First-principles data

Crystal & Symmetry & Functional & Remark & Result \\
\hline
Ar (argon) & #223 & vdW-DF2 & - & conventional cell volume (8 atoms) 303.0 Å³ \\
AgZn$_{2}$Ga & #123 & r²SCAN & - & conventional cell volume (Z = 1) 62.85 Å³ \\
MgAu3Zn & P21/m & r²SCAN & - & conventional cell volume (10 atoms) 167.0 Å³ \\
Hf$_{3}$MnN & #63 & r²SCAN & - & conventional cell volume 328.8 Å³; number of formula units Z 4; volume per atom 16.44 Å³ \\
ordered Ti$_2$Mo$_{0.5}$W$_{0.5}$P$_2$ & P4/m & r²SCAN & - & conventional cell volume (10 atoms) 140.8 Å³; volume per atom 14.08 Å³ \\
C2CdN2S2 & P21/c & HSE06+D3(BJ) & - & conventional cell volume (Z = 2) 252.7 Å³ \\
Co$_{2}$Sn$_{3}$ & #194 & r²SCAN & - & conventional cell volume 188.4 Å³; number of formula units Z 2 \\
normal spinel magnesium indium sulfide & - & GGA-PBEsol & - & conventional cell volume (56 atoms) 1244 Å³ \\
ScTiMn$_{4}$ & #216 & r²SCAN & doubtful & conventional cell volume 325.2 Å³; number of atoms in the cell 24 \\
wurtzite AlN & P63mc & optB88-vdW & - & conventional cell volume 42.32 Å³; number of formula units Z 2 \\
In$_{5}$N$_{2}$As$_{3}$ & #160 & GGA-PBEsol & - & conventional cell volume (hexagonal axes, 30 atoms) 679.0 Å³; volume per atom 22.63 Å³ \\
In$_{2}$Ga$_{3}$SbAs$_{4}$ & #160 & GGA-PBE & - & conventional cell volume (hexagonal axes) 830.0 Å³; number of formula units Z 3 \\
HgCdTe$_{2}$ & #115 & r²SCAN & - & conventional cell volume 283.3 Å³; number of formula units Z 2 \\
Ni$_{6}$BSi$_{2}$ & #189 & MACE-MPA-0 (machine-learned potential) & - & conventional cell volume (Z = 1) 92.50 Å³ \\
Co$_{2}$MnSe$_{4}$ & #227 & r²SCAN & - & conventional cell volume (Z = 8) 1055 Å³; volume per atom 18.84 Å³ \\
In$_{2}$Ni$_{2}$BiSb & #115 & HSE06 & - & conventional cell volume 124.3 Å³; number of atoms in the cell 6 \\
NbReB4 & P-6m2 & SevenNet-l3i5 (machine-learned potential) & - & conventional cell volume 114.0 Å³; number of formula units Z 2 \\
Al$_{3}$PAsSb & #156 & PET-OMat-S (machine-learned potential) & - & conventional cell volume 148.0 Å³; number of formula units Z 1 \\
Sr$_{3}$Ga$_{2}$SnGe & #44 & GGA-PBEsol & - & conventional cell volume 397.4 Å³; number of atoms in the cell 14; volume per atom 28.39 Å³ \\
HfNbPt$_{2}$ & #38 & r²SCAN & - & conventional cell volume 143.4 Å³; number of formula units Z 2 \\
La$_{6}$BiSb$_{2}$Se$_{3}$ & #12 & r2SCAN+rVV10 & - & conventional cell volume (Z = 2) 759.1 Å³; volume per atom 31.63 Å³ \\
SnGe$_{3}$O$_{4}$ & #6 & rev-vdW-DF2 & - & conventional cell volume 133.9 Å³; number of formula units Z 1 \\
K$_{3}$CuP$_{2}$S$_{7}$ & #14 & r2SCAN+rVV10 & - & conventional cell volume 1279 Å³; number of formula units Z 4 \\
Pd$_{2}$Ni$_{3}$In$_{3}$ & #189 & r²SCAN & - & conventional cell volume 129.2 Å³; number of formula units Z 1 \\